Simulation summary

Crystal	Symmetry	Case	Theory	Result
intermetallic PdPt3Cu2	P-3m1	-	r2SCAN + spin-orbit coupling	magnetocrystalline anisotropy coefficient -0.61 MJ/m³; magnetic anisotropy energy (MAE) -0.32 meV per magnetic atom; spin-only saturation magnetization μ₀M_s 0.08 T
trigonal MgBr2(0001)/tetragonal TeO2(110) interface	-	-	r2SCAN+rVV10	work of separation W_sep 0.159 J m⁻²; shortest nearest-neighbor distance across the interface 3.43 Å; potential step due to the interface dipole 0.00453 eV
ordered Ba3As0.5P1.5	R3	-	r2SCAN+rVV10	effective mass of conduction electrons within the a–b plane 0.37 m_0; conduction-band effective mass along c 0.23 m_0
Cs2Rb2AgAuP2	C2	-	TASK	mh* (harmonic average over directions) 1.843 m_0
Sc2AlGaN4 (scandium aluminum gallium nitride)	Pm	at 10 GPa	B1WC	computed energy band gap 2.8 eV
Tl4HgF4 (thallium mercury fluoride)	I4/m	-	HSE06	computed energy band gap 2.5 eV
AgNiPdF6 (silver nickel palladium fluoride)	P42nm	-	r2SCAN+U	net magnetic moment μ 0.1 Bohr magnetons per atom
intermetallic CaPdZnAl	R3m	-	r2SCAN	mean Bader basin volume V_Bader of Ca 15.5 Å^3; mean Bader basin volume V_Bader of Pd 32.0 Å^3; mean Bader basin volume V_Bader of Zn 23.0 Å^3; mean Bader basin volume V_Bader of Al 13.4 Å^3